| Formula | Symmetry | Theory | P$_{s}$ [μC/cm2] |
|---|---|---|---|
| PbLu2F8 | C2/m | r²SCAN, at 0 K, by one route | 0.0 |